Simulation summary

Task: estimate the r²SCAN result for orthorhombic TaVP (#62).
Answer: bulk modulus K 241 GPa

Task: estimate the r²SCAN with HSE06 band edges result for a missing P atom (VP) in triclinic RuP4 (Wyckoff 2i, x = 0.27, y = 0.43, z = 0.45, growth conditions giving the defect its lowest formation energy) (remark: further charges may be stable).
Answer: defect formation energy ΔHD,q (q = 0, EF = EV) 3.05 eV, defect formation energy ΔHD,q (q = -1, EF = EV) 4.17 eV, defect formation energy ΔHD,q (q = -2, EF = EV) 5.70 eV and defect formation energy ΔHD,q (q = -3, EF = EV) 7.47 eV

Task: estimate the r²SCAN result for Sb at infinite dilution in orthorhombic NiGe2 (#64) (remark: it replaces Ge; with a chemical potential of 0.0 eV for the replaced atom).
Answer: heat of solution with respect to the pure elemental solute 0.51 eV

Task: estimate the r²SCAN with HSE06 band edges result for the H interstitial (H(i)) in orthorhombic Cd2SiAs4 (#62) (at the defect's most favorable μ limit).
Answer: ΔHf (EF = E_VBM + Eg/2) 1.39 eV